[r²SCAN+rVV10 shifted to the HSE06 gap] CaTbInBr6 (space group P-31c) (remark: 4f levels left out): direct absorption onset at α = 1 μm⁻¹ = 4.02 eV, calculated onset energy in excess of the band gap Eg = 0.26 eV, direct absorption onset at α = 10 μm⁻¹ = 4.21 eV, absorption coefficient at 589 nm from direct transitions = 0.00 per μm, ideal solar conversion efficiency of a 0.5 micron thick PV cell without phonon-assisted absorption = 0.0 %
[r²SCAN+rVV10 shifted to the HSE06 gap] K3Ce3ThSe8 (space group R-3m): direct absorption onset at α = 1 μm⁻¹ = 3.13 eV, calculated onset energy in excess of the band gap Eg = 0.12 eV, direct absorption onset at α = 10 μm⁻¹ = 4.97 eV, absorption coefficient at 589 nm from direct transitions = 0.00 per μm, ideal solar conversion efficiency of a 0.5 micron thick PV cell without phonon-assisted absorption = 2.5 %
[r²SCAN+rVV10 shifted to the HSE06 gap] TlSrSCl (space group R3m): direct absorption onset at α = 1 μm⁻¹ = 3.74 eV, calculated onset energy in excess of the band gap Eg = 0.20 eV, direct absorption onset at α = 10 μm⁻¹ = 4.11 eV, absorption coefficient at 589 nm from direct transitions = 0.00 per μm, ideal solar conversion efficiency of a 0.5 micron thick PV cell without phonon-assisted absorption = 0.6 %
[r²SCAN+rVV10 shifted to the HSE06 gap] C17H20N2 (space group P21): direct absorption onset at α = 1 μm⁻¹ = 3.53 eV, calculated onset energy in excess of the band gap Eg = 0.04 eV, direct absorption onset at α = 10 μm⁻¹ = 3.53 eV, absorption coefficient at 589 nm from direct transitions = 0.00 per μm, ideal solar conversion efficiency of a 0.5 micron thick PV cell without phonon-assisted absorption = 1.1 %
[r²SCAN shifted to the HSE06 gap] Y2Te4O11 (space group C2/c): direct absorption onset at α = 1 μm⁻¹ = 4.74 eV, calculated onset energy in excess of the band gap Eg = 0.10 eV, direct absorption onset at α = 10 μm⁻¹ = 4.86 eV, absorption coefficient at 589 nm from direct transitions = 0.00 per μm, ideal solar conversion efficiency of a 0.5 micron thick PV cell without phonon-assisted absorption = 0.0 %
[r²SCAN shifted to the HSE06 gap] CsH2ClF8 (space group P-1): direct absorption onset at α = 1 μm⁻¹ = 3.98 eV, calculated onset energy in excess of the band gap Eg = 0.00 eV, direct absorption onset at α = 10 μm⁻¹ = 4.01 eV, absorption coefficient at 589 nm from direct transitions = 0.00 per μm, ideal solar conversion efficiency of a 0.5 micron thick PV cell without phonon-assisted absorption = 0.0 %
[r²SCAN+rVV10 shifted to the HSE06 gap] C7H11NO7 (space group P21): direct absorption onset at α = 1 μm⁻¹ = 4.86 eV, calculated onset energy in excess of the band gap Eg = 0.04 eV, direct absorption onset at α = 10 μm⁻¹ = 5.06 eV, absorption coefficient at 589 nm from direct transitions = 0.00 per μm, ideal solar conversion efficiency of a 0.5 micron thick PV cell without phonon-assisted absorption = 0.0 %
[r²SCAN+rVV10 shifted to the HSE06 gap] NpO2(IO3)2 (space group P21/c): direct absorption onset at α = 1 μm⁻¹ = 4.02 eV, calculated onset energy in excess of the band gap Eg = 0.61 eV, direct absorption onset at α = 10 μm⁻¹ = 4.53 eV, absorption coefficient at 589 nm from direct transitions = 0.00 per μm, ideal solar conversion efficiency of a 0.5 micron thick PV cell without phonon-assisted absorption = 0.1 %
[r²SCAN shifted to the HSE06 gap] Zn2SnTa2O8 (space group C2/c): direct absorption onset at α = 1 μm⁻¹ = 3.79 eV, calculated onset energy in excess of the band gap Eg = 0.09 eV, direct absorption onset at α = 10 μm⁻¹ = 3.89 eV, absorption coefficient at 589 nm from direct transitions = 0.00 per μm, ideal solar conversion efficiency of a 0.5 micron thick PV cell without phonon-assisted absorption = 0.3 %
[r²SCAN+rVV10 shifted to the HSE06 gap] HfHSeBr (space group R3m): direct absorption onset at α = 1 μm⁻¹ = 3.01 eV, calculated onset energy in excess of the band gap Eg = 0.32 eV, direct absorption onset at α = 10 μm⁻¹ = 3.07 eV, absorption coefficient at 589 nm from direct transitions = 0.00 per μm, ideal solar conversion efficiency of a 0.5 micron thick PV cell without phonon-assisted absorption = 3.9 %
[r²SCAN+U shifted to the HSE06 gap] SrZn2MnF8 (space group I-4): direct absorption onset at α = 1 μm⁻¹ = 6.63 eV, calculated onset energy in excess of the band gap Eg = 1.33 eV, direct absorption onset at α = 10 μm⁻¹ = 7.58 eV, absorption coefficient at 589 nm from direct transitions = 0.00 per μm, ideal solar conversion efficiency of a 0.5 micron thick PV cell without phonon-assisted absorption = 0.0 %
[r²SCAN shifted to the HSE06 gap] CuAl2Si2O7F2 (space group Pnma): direct absorption onset at α = 1 μm⁻¹ = 4.68 eV, calculated onset energy in excess of the band gap Eg = 0.03 eV, direct absorption onset at α = 10 μm⁻¹ = 4.72 eV, absorption coefficient at 589 nm from direct transitions = 0.00 per μm, ideal solar conversion efficiency of a 0.5 micron thick PV cell without phonon-assisted absorption = 0.0 %